Calculated properties

We ran HSE06 + spin-orbit coupling on electrons in NaScS2 [R-3m] and found that its highest power factor over relaxation time (300 K) is 15 ×10¹⁰ W/(m K² s), its highest power factor over relaxation time (600 K) is 40 ×10¹⁰ W/(m K² s) and its highest power factor over relaxation time (900 K) is 72 ×10¹⁰ W/(m K² s).

We ran r2SCAN meta-GGA on La2MgAg4Zn3 [P-4m2, #115] and found that its permittivity at 633 nm (ε1) is -11 and its permittivity at 633 nm (ε2) is 13.

When Ru6Al5Ge [Cmmm] is calculated with r2SCAN meta-GGA, the volume is 13 Å³ per atom.

We ran r2SCAN+rVV10 on the (20-23) surface plane of Sc4Zr5S9 [P-6m2, #187] and found that its surface energy is 1.6 J/m².